Computed values

| crystal | space group | functional | total spin moment [μB/formula unit] |
|---|---|---|---|
| monoclinic WP$_5$O$_{15}$ | P2$_1$/m, #11 | r2SCAN+U+rVV10 | 0.00 |
| V4O9 | Pnma | r2SCAN | 2.00 |
| 2H-barium cobaltite | - | r2SCAN | 1.00 |
| triclinic VBrCl$_2$ | P$\bar{1}$, #2 | r2SCAN+U+rVV10 | 0.00 |
| tetragonal RbLa$_2$Br$_5$ | I4/mcm, #140 | r2SCAN+rVV10 | 0.00 |
| AgMn5Br12 | C2/m | r2SCAN+U+rVV10 | 0.00 |
| tetragonal BaBeSe$_2$ | I$\bar{4}$2d, #122 | r2SCANh | 0.00 |
| monoclinic NiAsP | P2/m, #10 | r2SCAN | 0.00 |